Calculated properties

When Gd3MoO7 (No. 19) is calculated with r2SCAN+U, the heat capacity at 50 K and constant volume is 42 J/(mol K), the heat capacity at 100 K and constant volume is 102 J/(mol K), the heat capacity at 200 K and constant volume is 182 J/(mol K), the heat capacity at 298 K and constant volume is 220 J/(mol K), the heat capacity at 600 K and constant volume is 257 J/(mol K) and the heat capacity at 1000 K and constant volume is 268 J/(mol K).
When C3H4CuN3S (P21/c) is calculated with r2SCAN+rVV10, the heat capacity at 50 K and constant volume is 26 J/(mol K), the heat capacity at 100 K and constant volume is 62 J/(mol K), the heat capacity at 200 K and constant volume is 104 J/(mol K), the heat capacity at 298 K and constant volume is 134 J/(mol K), the heat capacity at 600 K and constant volume is 200 J/(mol K) and the heat capacity at 1000 K and constant volume is 244 J/(mol K).
When PdGeF6 (P-31c) is calculated with r²SCAN, the heat capacity at 50 K and constant volume is 28.8 J/(mol K), the heat capacity at 100 K and constant volume is 72.8 J/(mol K), the heat capacity at 200 K and constant volume is 132.8 J/(mol K), the heat capacity at 298 K and constant volume is 161.6 J/(mol K), the heat capacity at 600 K and constant volume is 188.0 J/(mol K) and the heat capacity at 1000 K and constant volume is 195.2 J/(mol K).
We ran r²SCAN on SmBi2O4I (No. 123) and found that its heat capacity at 50 K and constant volume is 56.0 J/(mol K), its heat capacity at 100 K and constant volume is 99.2 J/(mol K), its heat capacity at 200 K and constant volume is 150.4 J/(mol K), its heat capacity at 298 K and constant volume is 172.8 J/(mol K), its heat capacity at 600 K and constant volume is 192.0 J/(mol K) and its heat capacity at 1000 K and constant volume is 196.8 J/(mol K).
We ran r2SCAN+U on ZnNiPt2O6 (No. 65) and found that its heat capacity at 50 K and constant volume is 24 J/(mol K), its heat capacity at 100 K and constant volume is 67 J/(mol K), its heat capacity at 200 K and constant volume is 135 J/(mol K), its heat capacity at 298 K and constant volume is 179 J/(mol K), its heat capacity at 600 K and constant volume is 227 J/(mol K) and its heat capacity at 1000 K and constant volume is 241 J/(mol K).
We ran r2SCAN+U on La3VO6 (No. 36) and found that its heat capacity at 50 K and constant volume is 41 J/(mol K), its heat capacity at 100 K and constant volume is 103 J/(mol K), its heat capacity at 200 K and constant volume is 177 J/(mol K), its heat capacity at 298 K and constant volume is 209 J/(mol K), its heat capacity at 600 K and constant volume is 238 J/(mol K) and its heat capacity at 1000 K and constant volume is 245 J/(mol K).
We ran r²SCAN on MgCu2 (Fd-3m) and found that its heat capacity at 50 K and constant volume is 17.4 J/(mol K), its heat capacity at 100 K and constant volume is 45.3 J/(mol K), its heat capacity at 200 K and constant volume is 64.8 J/(mol K), its heat capacity at 298 K and constant volume is 70.2 J/(mol K), its heat capacity at 600 K and constant volume is 73.5 J/(mol K) and its heat capacity at 1000 K and constant volume is 74.4 J/(mol K). Measurements on MgCu2 (Fd-3m) find a heat capacity of 73.47 J/(mol K) (291 to 373 K, mean over 18-100 C).
When C6H4Cl2N2NiS (Pmma) is calculated with r2SCAN+rVV10, the heat capacity at 50 K and constant volume is 40 J/(mol K), the heat capacity at 100 K and constant volume is 91 J/(mol K), the heat capacity at 200 K and constant volume is 150 J/(mol K), the heat capacity at 298 K and constant volume is 194 J/(mol K), the heat capacity at 600 K and constant volume is 285 J/(mol K) and the heat capacity at 1000 K and constant volume is 336 J/(mol K).
When Na4LiCe3Se8 (No. 166) is calculated with r2SCAN+rVV10, the heat capacity at 50 K and constant volume is 166 J/(mol K), the heat capacity at 100 K and constant volume is 304 J/(mol K), the heat capacity at 200 K and constant volume is 371 J/(mol K), the heat capacity at 298 K and constant volume is 386 J/(mol K), the heat capacity at 600 K and constant volume is 395 J/(mol K) and the heat capacity at 1000 K and constant volume is 398 J/(mol K).
We ran r2SCAN+rVV10 on BaP2 (No. 14) and found that its heat capacity at 50 K and constant volume is 25.5 J/(mol K), its heat capacity at 100 K and constant volume is 45.3 J/(mol K), its heat capacity at 200 K and constant volume is 62.4 J/(mol K), its heat capacity at 298 K and constant volume is 68.4 J/(mol K), its heat capacity at 600 K and constant volume is 73.2 J/(mol K) and its heat capacity at 1000 K and constant volume is 74.1 J/(mol K).
We ran r²SCAN on SrSi6N8 (No. 44) and found that its heat capacity at 50 K and constant volume is 24 J/(mol K), its heat capacity at 100 K and constant volume is 66 J/(mol K), its heat capacity at 200 K and constant volume is 150 J/(mol K), its heat capacity at 298 K and constant volume is 216 J/(mol K), its heat capacity at 600 K and constant volume is 314 J/(mol K) and its heat capacity at 1000 K and constant volume is 350 J/(mol K).
When NaTbSe2 (No. 166) is calculated with r2SCAN+rVV10, the heat capacity at 50 K and constant volume is 37.2 J/(mol K), the heat capacity at 100 K and constant volume is 73.6 J/(mol K), the heat capacity at 200 K and constant volume is 92.0 J/(mol K), the heat capacity at 298 K and constant volume is 96.0 J/(mol K), the heat capacity at 600 K and constant volume is 98.8 J/(mol K) and the heat capacity at 1000 K and constant volume is 99.6 J/(mol K).
When rubidium difluoroiodate (RbIO2F2) (No. 29) is calculated with r²SCAN, the heat capacity at 50 K and constant volume is 51.0 J/(mol K), the heat capacity at 100 K and constant volume is 81.6 J/(mol K), the heat capacity at 200 K and constant volume is 111.6 J/(mol K), the heat capacity at 298 K and constant volume is 126.0 J/(mol K), the heat capacity at 600 K and constant volume is 141.6 J/(mol K) and the heat capacity at 1000 K and constant volume is 146.4 J/(mol K).
We ran r²SCAN on Co7Ir (No. 225) and found that its heat capacity at 50 K and constant volume is 34.4 J/(mol K), its heat capacity at 100 K and constant volume is 110.4 J/(mol K), its heat capacity at 200 K and constant volume is 168.8 J/(mol K), its heat capacity at 298 K and constant volume is 184.8 J/(mol K), its heat capacity at 600 K and constant volume is 196.0 J/(mol K) and its heat capacity at 1000 K and constant volume is 198.4 J/(mol K).
When MgSnF4 (No. 2) is calculated with r²SCAN, the heat capacity at 50 K and constant volume is 27.6 J/(mol K), the heat capacity at 100 K and constant volume is 66.0 J/(mol K), the heat capacity at 200 K and constant volume is 111.0 J/(mol K), the heat capacity at 298 K and constant volume is 129.0 J/(mol K), the heat capacity at 600 K and constant volume is 144.0 J/(mol K) and the heat capacity at 1000 K and constant volume is 147.6 J/(mol K).
When RbPbPS4 (No. 19) is calculated with r2SCAN+rVV10, the heat capacity at 50 K and constant volume is 65.1 J/(mol K), the heat capacity at 100 K and constant volume is 105.0 J/(mol K), the heat capacity at 200 K and constant volume is 140.7 J/(mol K), the heat capacity at 298 K and constant volume is 155.4 J/(mol K), the heat capacity at 600 K and constant volume is 169.4 J/(mol K) and the heat capacity at 1000 K and constant volume is 172.2 J/(mol K).